Calculated properties

compound & symmetry & method & unit-cell volume (Z = 4) [Å³] \\
\hline
Ni$_6$Ga$_2$B & No. 225 & DFT (r2SCAN) & 385.9 \\